{"compound": "Co₆Ge₂P", "space_group": "P6̄2m, no. 189", "method": "r2SCAN + SOC", "spin magnetisation [T]": 0.62}
{"compound": "Ru₂Si", "space_group": "Fm3̄m, no. 225", "system": "12 GPa", "method": "LDA", "lowest optical phonon at the zone centre (negative if imaginary) [cm⁻¹]": 216.3}
{"compound": "CaPdIrO₆", "space_group": "P3̄1c, no. 163", "system": "evaluated at temperature T = 600 K", "method": "r2SCAN", "median speed (heat carriers along the worst direction) [km/s]": 1.4, "median lifetime (heat carriers along the worst direction) [ps]": 6.5}
{"compound": "amorphous Y62Nb22La16 oxide", "method": "r2SCAN+rVV10", "remark": "a learned potential made the glass", "density [g/cm³]": 5.425, "Young's modulus [GPa]": 110, "mean coordination of the cations": 6.53, "mean bond length [Å]": 2.276, "formation energy [eV/atom]": -3.61}